Calculated properties

Compound; Symmetry; Functional; Result; experimental value
RbKGeSeS2; C2/m; r2SCAN+rVV10 shifted to the HSE06 gap; "static index of refraction (electronic only) 1.99; high-frequency dielectric constant 3.95; refractive index n (λ = 589 nm) 2.06; long-wavelength birefringence 0.146; optical birefringence at 589 nm 0.172; V-number 18"; -
SrHfO3; R-3; r2SCAN shifted to the HSE06 gap; "static index of refraction (electronic only) 1.88; high-frequency dielectric constant 3.55; refractive index n (λ = 589 nm) 1.91; long-wavelength birefringence 0.037; optical birefringence at 589 nm 0.039; V-number 48"; -
SrGeTeO6; P312; r2SCAN shifted to the HSE06 gap; "static index of refraction (electronic only) 1.78; high-frequency dielectric constant 3.18; refractive index n (λ = 589 nm) 1.81; long-wavelength birefringence 0.045; optical birefringence at 589 nm 0.048; V-number 50"; -
Ba2AlTaO6; Fm-3m; r2SCAN shifted to the HSE06 gap; "static index of refraction (electronic only) 2.05; high-frequency dielectric constant 4.19; refractive index n (λ = 589 nm) 2.09; V-number 39; photon energy hν at the 1 per micron onset of direct absorption 5.38 eV; calculated optical absorption onset relative to Eg 0.20 eV"; -
Cs2TiNb6O18; P-3m1; r2SCAN shifted to the HSE06 gap; "static index of refraction (electronic only) 2.12; high-frequency dielectric constant 4.49; refractive index n (λ = 589 nm) 2.19; long-wavelength birefringence 0.004; optical birefringence at 589 nm 0.014; V-number 21"; -
TiS2; P63/mmc; r2SCAN+rVV10 shifted to the HSE06 gap; "static index of refraction (electronic only) 3.54; high-frequency dielectric constant 12.6; refractive index n (λ = 589 nm) 3.91; long-wavelength birefringence 0.935; optical birefringence at 589 nm 0.989; photon energy hν at the 1 per micron onset of direct absorption 1.15 eV"; TiS2 (P-3m1): refractive index 3.7, electronic permittivity 13.7 (in the basal plane, infrared reflectivity)
In2Nb3F9; C2/m; r2SCAN shifted to the HSE06 gap; "static index of refraction (electronic only) 2.27; high-frequency dielectric constant 5.15; refractive index n (λ = 589 nm) 5.20; long-wavelength birefringence 0.089; optical birefringence at 589 nm 0.990; photon energy hν at the 1 per micron onset of direct absorption 2.06 eV"; -
C5H16CrN2O4; P-1; r2SCAN+rVV10 shifted to the HSE06 gap; "static index of refraction (electronic only) 1.75; high-frequency dielectric constant 3.05; refractive index n (λ = 589 nm) 1.78; long-wavelength birefringence 0.019; optical birefringence at 589 nm 0.019; V-number 28"; -
Tl2SrMnCl6; R-3; r2SCAN+U+rVV10 shifted to the HSE06 gap; "static index of refraction (electronic only) 1.86; high-frequency dielectric constant 3.46; refractive index n (λ = 589 nm) 1.90; long-wavelength birefringence 0.023; optical birefringence at 589 nm 0.024; V-number 30"; -
ordered CuGa0.75Al0.25Se2; P1; r2SCAN shifted to the HSE06 gap; "static index of refraction (electronic only) 2.76; high-frequency dielectric constant 7.64; refractive index n (λ = 589 nm) 3.09; long-wavelength birefringence 0.010; optical birefringence at 589 nm 0.057; photon energy hν at the 1 per micron onset of direct absorption 1.66 eV"; -
Sc3AlO6; Cmc21; r2SCAN shifted to the HSE06 gap; "static index of refraction (electronic only) 1.96; high-frequency dielectric constant 3.82; refractive index n (λ = 589 nm) 1.99; long-wavelength birefringence 0.026; optical birefringence at 589 nm 0.027; V-number 43"; -
AgGeF5; C2/c; r2SCAN shifted to the HSE06 gap; "static index of refraction (electronic only) 1.47; high-frequency dielectric constant 2.15; refractive index n (λ = 589 nm) 1.48; long-wavelength birefringence 0.013; optical birefringence at 589 nm 0.014; V-number 70"; -
CsBaCuBr4; P21/m; r2SCAN+rVV10 shifted to the HSE06 gap; "static index of refraction (electronic only) 1.83; high-frequency dielectric constant 3.35; refractive index n (λ = 589 nm) 1.87; long-wavelength birefringence 0.044; optical birefringence at 589 nm 0.048; V-number 32"; -
FeAu3O6; C2/m; r2SCAN+U shifted to the HSE06 gap; "static index of refraction (electronic only) 2.56; high-frequency dielectric constant 6.56; refractive index n (λ = 589 nm) 2.76; long-wavelength birefringence 0.498; optical birefringence at 589 nm 0.586; photon energy hν at the 1 per micron onset of direct absorption 2.69 eV"; -
Na2LiCoF6; I4/m; r2SCAN+U shifted to the HSE06 gap; "static index of refraction (electronic only) 1.49; high-frequency dielectric constant 2.23; refractive index n (λ = 589 nm) 1.51; long-wavelength birefringence 0.005; optical birefringence at 589 nm 0.006; V-number 50"; -
BaPaTaO6; P-31c; r2SCAN shifted to the HSE06 gap + SOC; "static index of refraction (electronic only) 1.89; high-frequency dielectric constant 3.59; refractive index n (λ = 589 nm) 1.93; long-wavelength birefringence 0.130; optical birefringence at 589 nm 0.142; V-number 39"; -